First-principles data

Task: estimate the HSE06 result for RuZn2Pd (Cmmm).
Answer: mean atomic volume 13.8 Å³ per atom

Task: estimate the r2SCAN result for Sr₁₁SnV₂₄O₇₂ (Pm).
Answer: mean atomic volume 12.5 Å³ per atom